Simulation summary

DFT (PBEsol) predicts that BaSrNb₂O₆ [P4/mmm] has a unit cell volume of 132.3 Å³, a number of atoms in the cell of 10 and a volume per atom of 13.23 Å³.
LAK gives BaLa₂O₂ [I4/mmm] a volume of the conventional unit cell (10 atoms) of 360.5 Å³.
DFT (PBEsol) predicts that chalcopyrite AgInTe₂ has a conventional cell volume of 528.0 Å³, a number of formula units Z of 4 and a volume per atom of 33.00 Å³.
DFT (PBEsol) predicts that ordered Sn₀.₁₂₅Si₀.₈₇₅ [I-42m] has a cell volume V (16 atoms) of 344.7 Å³ and a volume per atom of 21.54 Å³.
r2SCAN meta-GGA predicts that ScMgRu₂ [Fm-3m] has a unit cell volume of 249.6 Å³ and a number of formula units Z of 4.
revTPSS predicts that MgSc₃O [Pm-3m] has a conventional cell volume of 89.62 Å³ and a number of atoms in the cell of 5.
MACE-MPA-0+D3(BJ) (machine-learned potential) predicts that LiCa4GaAs4 [Cm] has a cell volume V (Z = 2) of 464.5 Å³ and a volume per atom of 23.22 Å³.
DFT (PBEsol) gives W₄Ti₃ [R3m] a unit cell volume (hexagonal axes, 21 atoms) of 328.8 Å³ and a volume per atom of 15.66 Å³.
SevenNet-0+D3(BJ) (machine-learned potential) gives GaAl₃O₆ [R3] a volume of the conventional unit cell (hexagonal axes) of 267.0 Å³ and a number of formula units Z of 3.
r²SCAN+rVV10 predicts that NbTaW [Imma] has a unit-cell volume (12 atoms) of 216.0 Å³.
DFT-LDA gives B₃N₂P [I-4m2] a cell volume of 89.33 Å³, a number of formula units Z of 2 and a volume per atom of 7.444 Å³.
r2SCAN meta-GGA gives YIn₂Te₂S₂ [Cm] a unit cell volume (14 atoms) of 400.3 Å³ and a volume per atom of 28.59 Å³.